Simulation summary

AgBiOTe (P4/nmm) by DFT-r2SCAN → isochoric specific heat at 298 K 0.205 J/(g K)
IrSiTe (P2<sub>1</sub>/c, No. 14) by r²SCAN with spin–orbit coupling (remark: The undoped crystal's own electrons and holes change the coefficient by 10 μV/K or more up to 10¹⁸ per cm³ at 900 K, and the second set's often at heavier doping and lower temperature too. Those values hang on the gap, and on giving electrons and holes the same relaxation time. r2SCAN usually makes a gap too narrow. HSE06 gives these bands a gap of 1.51 eV) → undoped Seebeck coefficient with scattering by density of states (600 K) 634 μV/K, undoped Seebeck coefficient with scattering by density of states (900 K) 399 μV/K
Zr2TiVS8 (P2/m) by PBEsol+DMFT (remark: doubtful: differences from other cells or methods may come from unequal k-meshes, smearings or other settings) → largest lasting moment of a d shell in the paramagnet 1.059 μB, largest instantaneous moment of a d shell 1.925 μB
MgBe2Te3 (Cc) by r²SCAN+rVV10 → electron density of states mass 0.39 m_e, effective density of conduction states at 300 K 6.2e+18 per cm³, distance to the next conduction band 0.76 eV, hole mass 0.56 m_e, hole density of states mass 0.98 m_e, effective density of valence states at 300 K 2.4e+19 per cm³